Calculated properties

Sr2ZnN2(001) (I4/mmm)/CdSe(100) (F-43m) interface by r²SCAN+rVV10 with HSE06 band edges => valence band offset (Sr2ZnN2 relative to CdSe) 1.09 eV, conduction band offset (Sr2ZnN2 relative to CdSe) 1.32 eV
Cs6Bi4O9 [P-1, #2] by r²SCAN+SOC => spin splitting ΔEVB 0.00 meV, spin-splitting parameter α of the valence band 0.00 eV Å, conduction band spin-splitting energy 0.00 meV, conduction-band spin-splitting coefficient α 0.00 eV Å
ZnS [P3m1], +2.4% biaxial strain in the (0001) plane by evGW@r²SCAN => calculated smallest valence-to-conduction band gap at the same k-point 3.705 eV; vs experiment: unstrained ZnS (sphalerite, F-43m): band gap 3.6 eV
La21Co8Sn7C12 [Fm-3m, #225] by r²SCAN => electric field gradient Vzz at Co -1.62 ×10²¹ V/m², ηQ(Co) 0.00, unsigned quadrupole coupling constant (QCC) of Co 16.5 MHz, highest-frequency Co NQR line 3.53 MHz, electric field gradient Vzz at C 0.79 ×10²¹ V/m², ηQ(C) 0.96
C14H12Br2O2 [P-1, #2] by r²SCAN+rVV10 => shortest C–H distance 1.08 Å, shortest C–O distance 1.21 Å, dNN(C–C) 1.37 Å, shortest C–Br distance 1.90 Å
Ag2BeGeSe4 [I-4, #82], Ge-site Sb (Sb(Ge)) by r²SCAN with HSE06 band edges => (0/+) donor level above the valence band 0.93 eV, (0/+) donor level below the conduction band 0.76 eV, (-/0) acceptor level above the valence band 1.25 eV, (-/0) acceptor level below the conduction band 0.44 eV
LiBS2O8 [Pc, #7] by r²SCAN => electron DOS mass mde 0.67 m0, conduction band effective density of states Nc at 300 K 1.4e+19 cm^-3, spacing of the two lowest CBs 1.13 eV, DOS effective mass m*_DOS (holes) 26 m0, valence band effective density of states Nv at 300 K 3.2e+21 cm^-3, ΔE(VB1–VB2) 0.00 eV
NbSn [P2_13, #198] by PBEsol => formation enthalpy -0.17 eV per atom